Within MS-B86bl, GaZnPt12Ti2 (space group I4/mmm) (remark: doubtful: it includes the strain energy of another functional's geometry) is found to have an E_mix (ref. TiPt6Ga and TiPt6Zn, both P4/mmm) of -1.833 meV per atom.